First-principles data

r²SCAN shifted to the HSE06 gap gives Al₂BaO₇Sb₂ in R32, no. 155 an optical absorption edge at 1 μm⁻¹ (direct transitions only) of 4.75 eV, a calculated absorption onset relative to the band gap of 0.30 eV, an optical absorption edge at 10 μm⁻¹ (direct transitions only) of 4.75 eV, an α at 589 nm (direct transitions only) of 0.00 per μm and a limiting efficiency of a 0.5-micrometre-thick solar cell based on the direct absorption spectrum of 0.0 %.